{"compound": "Rb2Ni(SeO4)2·6H2O", "space_group": "P21/c", "method": "r²SCAN+U shifted to the HSE06 gap", "energy at which direct absorption first reaches 1 per micrometre [eV]": 6.71, "calculated E_onset − Eg [eV]": 1.15, "energy at which direct absorption first reaches 10 per micrometre [eV]": 7.22, "linear absorption coefficient (direct transitions, 589 nm) [per μm]": 0.00, "ideal PCE at 0.5 μm absorber thickness (direct transitions only) [%]": 0.0}
{"compound": "AsClF2", "space_group": "Ama2", "method": "r²SCAN+rVV10 shifted to the HSE06 gap", "energy at which direct absorption first reaches 1 per micrometre [eV]": 5.82, "calculated E_onset − Eg [eV]": 0.23, "energy at which direct absorption first reaches 10 per micrometre [eV]": 6.00, "linear absorption coefficient (direct transitions, 589 nm) [per μm]": 0.00, "ideal PCE at 0.5 μm absorber thickness (direct transitions only) [%]": 0.0}
{"compound": "Li₃LaSe₃", "space_group": "R3̄", "method": "r²SCAN shifted to the HSE06 gap", "energy at which direct absorption first reaches 1 per micrometre [eV]": 3.70, "calculated E_onset − Eg [eV]": 0.27, "energy at which direct absorption first reaches 10 per micrometre [eV]": 3.86, "linear absorption coefficient (direct transitions, 589 nm) [per μm]": 0.00, "ideal PCE at 0.5 μm absorber thickness (direct transitions only) [%]": 0.6}
{"compound": "YNbON₂", "space_group": "Pmc2₁", "method": "r²SCAN shifted to the HSE06 gap", "energy at which direct absorption first reaches 1 per micrometre [eV]": 3.30, "calculated E_onset − Eg [eV]": 0.09, "energy at which direct absorption first reaches 10 per micrometre [eV]": 3.80, "linear absorption coefficient (direct transitions, 589 nm) [per μm]": 0.00, "ideal PCE at 0.5 μm absorber thickness (direct transitions only) [%]": 2.1}
{"compound": "CeAcN₂I", "space_group": "P2₁/m", "method": "r²SCAN+rVV10 shifted to the HSE06 gap", "energy at which direct absorption first reaches 1 per micrometre [eV]": 2.82, "calculated E_onset − Eg [eV]": 0.22, "energy at which direct absorption first reaches 10 per micrometre [eV]": 3.01, "linear absorption coefficient (direct transitions, 589 nm) [per μm]": 0.00, "ideal PCE at 0.5 μm absorber thickness (direct transitions only) [%]": 6.5}
{"compound": "Cs₈ZrMo₆O₂₄", "space_group": "C2/m", "method": "r²SCAN shifted to the HSE06 gap", "energy at which direct absorption first reaches 1 per micrometre [eV]": 5.47, "calculated E_onset − Eg [eV]": 0.01, "energy at which direct absorption first reaches 10 per micrometre [eV]": 5.76, "linear absorption coefficient (direct transitions, 589 nm) [per μm]": 0.00, "ideal PCE at 0.5 μm absorber thickness (direct transitions only) [%]": 0.0}
{"compound": "Rb₂MgBr₃Cl", "space_group": "Immm", "method": "r²SCAN+rVV10 shifted to the HSE06 gap", "energy at which direct absorption first reaches 1 per micrometre [eV]": 5.57, "calculated E_onset − Eg [eV]": 0.20, "energy at which direct absorption first reaches 10 per micrometre [eV]": 6.45, "linear absorption coefficient (direct transitions, 589 nm) [per μm]": 0.00, "ideal PCE at 0.5 μm absorber thickness (direct transitions only) [%]": 0.0}
{"compound": "Cs₂KNaH₄", "space_group": "P2/m", "method": "r²SCAN shifted to the HSE06 gap", "energy at which direct absorption first reaches 1 per micrometre [eV]": 3.41, "calculated E_onset − Eg [eV]": 0.23, "energy at which direct absorption first reaches 10 per micrometre [eV]": 3.90, "linear absorption coefficient (direct transitions, 589 nm) [per μm]": 0.00, "ideal PCE at 0.5 μm absorber thickness (direct transitions only) [%]": 1.9}
{"compound": "LiRaFeF6", "space_group": "P312", "method": "r²SCAN+U shifted to the HSE06 gap", "energy at which direct absorption first reaches 1 per micrometre [eV]": 5.44, "calculated E_onset − Eg [eV]": 0.08, "energy at which direct absorption first reaches 10 per micrometre [eV]": 6.49, "linear absorption coefficient (direct transitions, 589 nm) [per μm]": 0.00, "ideal PCE at 0.5 μm absorber thickness (direct transitions only) [%]": 0.0}
{"compound": "Sr₃Al₄O₉", "space_group": "P1̄", "method": "r²SCAN shifted to the HSE06 gap", "energy at which direct absorption first reaches 1 per micrometre [eV]": 5.99, "calculated E_onset − Eg [eV]": 0.44, "energy at which direct absorption first reaches 10 per micrometre [eV]": 6.93, "linear absorption coefficient (direct transitions, 589 nm) [per μm]": 0.00, "ideal PCE at 0.5 μm absorber thickness (direct transitions only) [%]": 0.0}
{"compound": "Gd₃MgAlS₇", "space_group": "P6₃", "method": "r²SCAN shifted to the HSE06 gap", "energy at which direct absorption first reaches 1 per micrometre [eV]": 3.91, "calculated E_onset − Eg [eV]": 0.47, "energy at which direct absorption first reaches 10 per micrometre [eV]": 4.20, "linear absorption coefficient (direct transitions, 589 nm) [per μm]": 0.00, "ideal PCE at 0.5 μm absorber thickness (direct transitions only) [%]": 0.1}
{"compound": "CaTiO₃ (calcium titanate)", "space_group": "P4mm", "method": "r²SCAN shifted to the HSE06 gap", "energy at which direct absorption first reaches 1 per micrometre [eV]": 4.48, "calculated E_onset − Eg [eV]": 0.72, "energy at which direct absorption first reaches 10 per micrometre [eV]": 4.52, "linear absorption coefficient (direct transitions, 589 nm) [per μm]": 0.00, "ideal PCE at 0.5 μm absorber thickness (direct transitions only) [%]": 0.0}
{"compound": "Sr2TiO(PO4)2", "space_group": "Cc", "method": "r²SCAN shifted to the HSE06 gap", "energy at which direct absorption first reaches 1 per micrometre [eV]": 4.55, "calculated E_onset − Eg [eV]": 0.02, "energy at which direct absorption first reaches 10 per micrometre [eV]": 4.88, "linear absorption coefficient (direct transitions, 589 nm) [per μm]": 0.00, "ideal PCE at 0.5 μm absorber thickness (direct transitions only) [%]": 0.0}
{"compound": "NaFeBr₄", "space_group": "P4̄2c", "method": "r²SCAN+U+rVV10 shifted to the HSE06 gap", "energy at which direct absorption first reaches 1 per micrometre [eV]": 3.17, "calculated E_onset − Eg [eV]": 0.01, "energy at which direct absorption first reaches 10 per micrometre [eV]": 3.24, "linear absorption coefficient (direct transitions, 589 nm) [per μm]": 0.00, "ideal PCE at 0.5 μm absorber thickness (direct transitions only) [%]": 3.0}
{"compound": "SrAlPuO₆", "space_group": "P3̄1c", "method": "r²SCAN shifted to the HSE06 gap", "energy at which direct absorption first reaches 1 per micrometre [eV]": 3.18, "calculated E_onset − Eg [eV]": 0.27, "energy at which direct absorption first reaches 10 per micrometre [eV]": 3.36, "linear absorption coefficient (direct transitions, 589 nm) [per μm]": 0.00, "ideal PCE at 0.5 μm absorber thickness (direct transitions only) [%]": 3.6}
{"compound": "24R-silicon carbide", "method": "r²SCAN shifted to the HSE06 gap", "energy at which direct absorption first reaches 1 per micrometre [eV]": 4.44, "calculated E_onset − Eg [eV]": 1.84, "energy at which direct absorption first reaches 10 per micrometre [eV]": 5.71, "linear absorption coefficient (direct transitions, 589 nm) [per μm]": 0.00, "ideal PCE at 0.5 μm absorber thickness (direct transitions only) [%]": 0.0}
{"compound": "Ga₂O(PO₄)", "space_group": "P1̄", "method": "r²SCAN shifted to the HSE06 gap", "energy at which direct absorption first reaches 1 per micrometre [eV]": 5.38, "calculated E_onset − Eg [eV]": 0.17, "energy at which direct absorption first reaches 10 per micrometre [eV]": 5.43, "linear absorption coefficient (direct transitions, 589 nm) [per μm]": 0.00, "ideal PCE at 0.5 μm absorber thickness (direct transitions only) [%]": 0.0}
{"compound": "SrZrO₃ (strontium zirconate)", "space_group": "Cmcm", "method": "r²SCAN shifted to the HSE06 gap", "energy at which direct absorption first reaches 1 per micrometre [eV]": 5.38, "calculated E_onset − Eg [eV]": 0.29, "energy at which direct absorption first reaches 10 per micrometre [eV]": 5.75, "linear absorption coefficient (direct transitions, 589 nm) [per μm]": 0.00, "ideal PCE at 0.5 μm absorber thickness (direct transitions only) [%]": 0.0}
{"compound": "TlV₂SbO₈", "space_group": "Pnma", "method": "r²SCAN shifted to the HSE06 gap", "energy at which direct absorption first reaches 1 per micrometre [eV]": 4.15, "calculated E_onset − Eg [eV]": 0.00, "energy at which direct absorption first reaches 10 per micrometre [eV]": 4.67, "linear absorption coefficient (direct transitions, 589 nm) [per μm]": 0.00, "ideal PCE at 0.5 μm absorber thickness (direct transitions only) [%]": 0.0}
{"compound": "SiO2", "space_group": "C2/m", "method": "r²SCAN shifted to the HSE06 gap", "energy at which direct absorption first reaches 1 per micrometre [eV]": 9.08, "calculated E_onset − Eg [eV]": 1.56, "energy at which direct absorption first reaches 10 per micrometre [eV]": 9.54, "linear absorption coefficient (direct transitions, 589 nm) [per μm]": 0.00, "ideal PCE at 0.5 μm absorber thickness (direct transitions only) [%]": 0.0}
{"compound": "Rb₃Ho₂YSe₆", "space_group": "C2/m", "method": "r²SCAN+rVV10 shifted to the HSE06 gap", "remark": "4f levels left out", "energy at which direct absorption first reaches 1 per micrometre [eV]": 3.56, "calculated E_onset − Eg [eV]": 0.82, "energy at which direct absorption first reaches 10 per micrometre [eV]": 3.62, "linear absorption coefficient (direct transitions, 589 nm) [per μm]": 0.00, "ideal PCE at 0.5 μm absorber thickness (direct transitions only) [%]": 0.8}
{"compound": "pre-perovskite PbTiO3", "space_group": "I4/m", "method": "r²SCAN shifted to the HSE06 gap", "energy at which direct absorption first reaches 1 per micrometre [eV]": 4.30, "calculated E_onset − Eg [eV]": 0.79, "energy at which direct absorption first reaches 10 per micrometre [eV]": 4.57, "linear absorption coefficient (direct transitions, 589 nm) [per μm]": 0.00, "ideal PCE at 0.5 μm absorber thickness (direct transitions only) [%]": 0.4}
{"compound": "PbCdI2Br2", "space_group": "C2/m", "method": "r²SCAN shifted to the HSE06 gap + spin-orbit coupling", "energy at which direct absorption first reaches 1 per micrometre [eV]": 3.16, "calculated E_onset − Eg [eV]": 0.16, "energy at which direct absorption first reaches 10 per micrometre [eV]": 3.42, "linear absorption coefficient (direct transitions, 589 nm) [per μm]": 0.00, "ideal PCE at 0.5 μm absorber thickness (direct transitions only) [%]": 2.9}
{"compound": "C₁₂H₈AgF₃N₂O₄S", "space_group": "P1̄", "method": "r²SCAN+rVV10 shifted to the HSE06 gap", "energy at which direct absorption first reaches 1 per micrometre [eV]": 3.28, "calculated E_onset − Eg [eV]": 0.04, "energy at which direct absorption first reaches 10 per micrometre [eV]": 4.45, "linear absorption coefficient (direct transitions, 589 nm) [per μm]": 0.00, "ideal PCE at 0.5 μm absorber thickness (direct transitions only) [%]": 1.3}